First-principles data

[r²SCAN+rVV10 and r²SCAN] ZnIn2Se2S2 in P1 (remark: signs depend on the cell's orientation): piezoelectric coefficient e21 = 0.00 C m⁻², piezoelectric coefficient e22 = 0.01 C m⁻², piezoelectric coefficient e23 = 0.00 C m⁻², piezoelectric coefficient e24 = 0.06 C m⁻², piezoelectric coefficient e25 = 0.22 C m⁻², piezoelectric coefficient e26 = -0.01 C m⁻²
[HSE] C12H8FeN10 in C2/m: computed bandgap energy = 2.90 eV
[r²SCAN+U+rVV10] Hg3VS2F6 in C2/m: depth of the other spin channel's band edge below the valence band maximum = 1.24 eV, CBM offset between the two spin channels = 0.66 eV
[r²SCAN+SOC] SrZnAsF in P4/nmm (remark: The undoped crystal's own electrons and holes change the coefficient by 10 μV/K or more up to 10¹⁸ per cm³ at 900 K, and the second set's often at heavier doping and lower temperature too. Those values hang on the gap, and on giving electrons and holes the same relaxation time. r2SCAN usually makes a gap too narrow. HSE06 gives these bands a gap of 1.42 eV): 600 K intrinsic carrier concentration = 3.4e+15 cm⁻³, 900 K intrinsic carrier concentration = 1.6e+17 cm⁻³
[r²SCAN] CoTe in P63/mmc: maximum magnetic moment on an individual atom = 1.53 μ_B, magnetisation μ0M = 0.00 T, Fermi-level spin polarization magnitude = 0.00 %, energy gain of the FM state over the most stable alternative spin configuration = -8 meV per magnetic atom
[r²SCAN] La-Ru-In compound LaRuIn in Pnma: Ru NQCC (absolute value) = 97.2 MHz, Ru NQR frequency ν_NQR (highest line) = 29.2 MHz, indium electric field gradient (Vzz) = -10.0 ×10²¹ V/m², EFG asymmetry parameter η at the In site = 0.23, In NQCC (absolute value) = 187 MHz, In NQR frequency ν_NQR (highest line) = 31.0 MHz
[r²SCAN] RuSb (ruthenium antimonide) in Pnma: density of electronic states at εF = 0.94 per eV per atom
[r²SCAN+U+rVV10] CuUI6 (copper uranium iodide) in C2: copper electric field gradient (Vzz) = 2.26 ×10²¹ V/m², EFG asymmetry parameter η at the Cu site = 0.64, Cu NQCC (absolute value) = 12.0 MHz, Cu NQR frequency ν_NQR (highest line) = 6.42 MHz
[r²SCAN] PtZnIn in F-43m: number of 5d electrons per platinum atom in filled states = 9.2, occupied Pt 5d band center relative to the Fermi level = -3.43 eV, number of 3d electrons per zinc atom in filled states = 10, occupied Zn 3d band center relative to the Fermi level = -7.25 eV, number of 5s electrons per indium atom in filled states = 1.4, occupied In 5s band center relative to the Fermi level = -5.77 eV
[HSE] Sr2VN3 (strontium vanadium nitride) in C2/c, vanadium-site molybdenum (remark: further charges may be stable): (+/0) CTL above the VBM = 2.34 eV, donor ionization energy (+/0) = 0.19 eV
[r²SCAN and r²SCAN+rVV10] SrGa2Te4 in Cccm: highest polar longitudinal optical phonon frequency = 224 cm⁻¹
[r²SCAN] SrHgO2 in R-3m, at 300 K: median heat-carrier MFP = 85 nm, median speed of heat-carrying phonons = 2.2 km/s, median relaxation time of heat-carrying phonons = 39 ps